Computed values

Within PET-OMat-S+D3(BJ) (machine-learned potential), Al4PAsSb2 [R3m] (remark: without LO-TO splitting) is found to have a highest zone-center phonon frequency of 425 cm⁻¹.
Within DFT-PBEsol, TlTaO<sub>4</sub> [P2/c] (remark: without LO-TO splitting) is found to have a highest zone-center phonon frequency of 769 cm⁻¹.
Cu<sub>2</sub>HgSnSe<sub>4</sub> [I-4] was studied in PET-MAD-S 1.6 (machine-learned potential) (remark: without LO-TO splitting), where its highest zone-center phonon frequency equals 205 cm⁻¹.
Within HSE06+D3, C<sub>2</sub>H<sub>3</sub>P [Cmc2<sub>1</sub>] (under 1.5 GPa pressure) (remark: without LO-TO splitting) is found to have a highest zone-center phonon frequency of 3083 cm⁻¹.
Within hybrid DFT (HSE06), Mg<sub>4</sub>BeSe<sub>2</sub>Te<sub>3</sub> [Imm2] (remark: without LO-TO splitting) is found to have a highest zone-center phonon frequency of 457 cm⁻¹.
MgTiGa<sub>2</sub> [P4/mmm] (ε_[001] = +1.6%, uniaxial) was studied in DFT (r2SCAN) (remark: without LO-TO splitting), where its highest zone-center phonon frequency equals 328 cm⁻¹.
Sn<sub>3</sub>SSe<sub>5</sub> [P3m1] was studied in r²SCAN+D3(BJ) (remark: without LO-TO splitting), where its highest zone-center phonon frequency equals 316 cm⁻¹.
Within r²SCANh, Ta<sub>2</sub>O<sub>5</sub> [Pmmn] (remark: without LO-TO splitting) is found to have a highest zone-center phonon frequency of 1019 cm⁻¹.
HfAlNbN3 (hafnium aluminum niobium nitride) [P3m1, No. 156] was studied in PET-OMat-S (machine-learned potential) (remark: without LO-TO splitting), where its highest zone-center phonon frequency equals 652 cm⁻¹.
Within DFT-PBEsol, Ti<sub>3</sub>Pt<sub>4</sub> [I4/mmm] (ε_[100] = +1.6%, uniaxial) (remark: without LO-TO splitting) is found to have a highest zone-center phonon frequency of 268 cm⁻¹.
Pb<sub>5</sub>SnTe<sub>6</sub> [C2/m] was studied in GFN1-xTB (tight binding) (remark: without LO-TO splitting), where its highest zone-center phonon frequency equals 171 cm⁻¹.
Within DFT-PBEsol, LaBiIn<sub>2</sub>O<sub>6</sub> [Imm2] (remark: without LO-TO splitting) is found to have a highest zone-center phonon frequency of 616 cm⁻¹.